crystal & symmetry & functional & result \\
\hline
monoclinic AgBSe$_{2}$ & C2/m & r2SCAN+rVV10 & in-plane electron mass 0.31 m_0; density of states effective mass for electrons 0.49 m_0; N$_{c}$ at 300 K 8.5e+18 cm⁻³; energy separation between the two lowest conduction bands 1.34 eV; hole effective mass m$_{h}$* 0.69 m_0; in-plane hole effective mass 0.70 m_0 \\
orthorhombic CdNH$_{2}$I & Pmma & r2SCAN+rVV10 & in-plane electron mass 0.29 m_0; density of states effective mass for electrons 0.30 m_0; N$_{c}$ at 300 K 4.1e+18 cm⁻³; energy separation between the two lowest conduction bands 1.61 eV; hole effective mass m$_{h}$* 0.76 m_0; in-plane hole effective mass 0.54 m_0 \\
UO2Cl & Cmcm & r2SCAN+rVV10 & in-plane electron mass 12 m_0; density of states effective mass for electrons 15 m_0; N$_{c}$ at 300 K 1.4e+21 cm⁻³; splitting between the lowest CB and the next like-spin CB 0.17 eV; hole density-of-states effective mass 27 m_0; effective density of states in the valence band at 300 K 3.6e+21 cm⁻³ \\
orthorhombic C$_{2}$H$_{7}$NaO$_{4}$S$_{2}$ & Pna2$_{1}$ & r2SCAN+rVV10 & in-plane electron mass 0.64 m_0; density of states effective mass for electrons 1.6 m_0; N$_{c}$ at 300 K 5.3e+19 cm⁻³; energy separation between the two lowest conduction bands 0.00 eV; hole effective mass m$_{h}$* 5.5 m_0; in-plane hole effective mass 3.8 m_0 \\
orthorhombic Au$_{2}$SiS$_{3}$ & Pnnm & r2SCAN+rVV10 & in-plane electron mass 0.82 m_0; density of states effective mass for electrons 1.2 m_0; N$_{c}$ at 300 K 3.1e+19 cm⁻³; energy separation between the two lowest conduction bands 0.31 eV; hole effective mass m$_{h}$* 0.78 m_0; in-plane hole effective mass 0.84 m_0 \\
orthorhombic YSeCl & Pmmn & r2SCAN+rVV10 & in-plane electron mass 1.1 m_0; density of states effective mass for electrons 2.9 m_0; N$_{c}$ at 300 K 1.3e+20 cm⁻³; energy separation between the two lowest conduction bands 0.00 eV; hole effective mass m$_{h}$* 0.76 m_0; in-plane hole effective mass 0.51 m_0 \\